DFT results

Compound; Symmetry; Case; Functional; Remark; Result; lab value
Pt; Fm-3m; -2.4% uniaxial strain along [001]; r²SCAN; -; "electronic density of states near the Fermi level (within about 0.2 eV) 1.743 states/eV per atom; ⟨v_F⟩ 4.297 10⁵ m/s; ΔE vs. the undeformed cell 2.333 meV/atom; uniaxial stress (+ tensile, − compressive) -2.429 GPa"; -
TaSeS; P3m1; -; r2SCAN+rVV10; -; average volume per atom 20.7 Å³ per atom; -
cubic Ta₂NbRe; Fm3̄m, #225; -; r²SCAN; -; incompressibility 243 GPa; -
triclinic Ni₂InGeO₆; P1, #1; -; r2SCAN+U; -; "In-site V_zz 5.67 ×10²¹ V/m²; indium electric field gradient (EFG) asymmetry parameter 0.07; absolute value of the nuclear quadrupole coupling constant of indium 106 MHz; highest In NQR frequency 17.6 MHz; Ge-site V_zz 4.28 ×10²¹ V/m²; germanium electric field gradient (EFG) asymmetry parameter 0.38"; -
Tl2Cu2SnTe4; Fmm2; -; r²SCAN; -; magnetic moment per atom 0.00 μB per atom; -
monoclinic C₆H₂₀I₄N₂O₂Pb; P2₁/c, #14; -; r2SCAN+rVV10; -; "bandgap pressure coefficient α_P -115 meV/GPa; calculated slope of E_g versus the natural logarithm of volume 1.91 eV; calculated V(∂E_g^dir/∂V) 1.86 eV; B 16.6 GPa"; -
Pm-3n V3Si(111) on P63/mmc Al5C3N(0001); -; -; r2SCAN+rVV10; -; "closest atomic contact across the interface 1.90 Å; interface dipole 1.19 eV"; -
hexagonal LiYGa₄; P6̄m2, #187; -; r2SCAN + SOC; The undoped crystal's own electrons and holes change the coefficient by 10 μV/K or more up to 10²⁰ per cm³ at 300 K, up to 10²⁰ at 600 K and up to 10²⁰ at 900 K, and the second set's often at heavier doping and lower temperature too. Those values, of which some even have their sign reversed, hang on the overlap, and on giving electrons and holes the same relaxation time. r2SCAN can close a real gap. HSE06 gives these bands no gap; "S (undoped, 300 K) -14 uV/K; S (undoped, 600 K) -26 uV/K; S (undoped, 900 K) -34 uV/K"; -
MgP2; Cmce; -; r²SCAN; -; "elastic modulus c44 44.2 GPa; elastic modulus c55 48.8 GPa; elastic modulus c66 37.9 GPa"; -
trigonal Fe₂Ga₂O₅; P3̄m1, #164; AFM, alternating (112̄0) planes; r²SCAN; doubtful: it includes the strain energy of another functional's geometry; total energy with respect to the ferromagnetically initialised solution 95.46 meV per Fe atom; -
monoclinic aluminium orthophosphate (AlPO₄); P2₁, #4; -; HSE; -; calculated electronic band gap 5.99 eV; AlPO4 (phase not stated): optical gap 8.1 eV
La2Pt3Ge; Pmm2; -; r²SCAN; -; ΔE_f -1.16 eV/atom; -
orthorhombic YScNb₂Si₂; Ima2, #46; -; r²SCAN; -; "calculated density 5.286 g/cm^3; mean nearest-neighbour (NN) spacing 2.770 Å; cell length a 7.638 Å; b 8.177 Å; lattice parameter c 15.12 Å; average Y-site bond length (15 nearest neighbors) 3.336 Å"; -
monoclinic Sc₆GaTe₅; C2/m, #12; -; r2SCAN+rVV10; -; "Re(ε) at 633 nm 3.6; ε_2 at 633 nm 9.8"; -
trigonal VCr₃Ga₂C₂; P3m1, #156; -; r²SCAN; -; "V-site V_zz 2.02 ×10²¹ V/m²; vanadium electric field gradient (EFG) asymmetry parameter 0.44; absolute value of the nuclear quadrupole coupling constant of vanadium 2.54 MHz; highest V NQR frequency 0.534 MHz"; -
Ca2CrO4Cl; Pbcm; -; r2SCAN+U; -; "elastic modulus c11 112 GPa; elastic modulus c12 35.1 GPa; elastic modulus c13 21.4 GPa; elastic modulus c22 142 GPa; elastic modulus c23 40.9 GPa; elastic modulus c33 130 GPa"; -